compound; symmetry; theory; remark; result
Sc3 Th5; P4/mmm; r2SCAN; -; "CIELAB lightness L* 89; CIELAB a* 0.00; CIE 1976 b* coordinate -2; C* 2"
C4H2N5NaO; P21/c; r2SCAN+rVV10; -; "conduction-band effective mass along a 3.6 m_e; effective electron mass along c* 32 m_e"
Cd2 Se3 Zn1; Imm2; r2SCAN+rVV10 and r2SCAN; signs depend on the cell's orientation; "piezo constant e15 0.18 C/m²; piezo constant e24 -0.19 C/m²; piezo constant e31 0.16 C/m²; piezo constant e32 -0.17 C/m²; piezo constant e33 0.02 C/m²"
K2MgZrMo4O16; C2/m; r2SCAN; -; "density-of-states mass of conduction electrons 4.0 m_e; effective density of states for electrons at room temperature 2e+20 per cm³; ΔE to next CB 0.31 eV; effective mass of holes 7.5 m_e; DOS effective mass m*_DOS (holes) 8.0 m_e; effective density of states at the valence band edge at room temperature 5.7e+20 per cm³"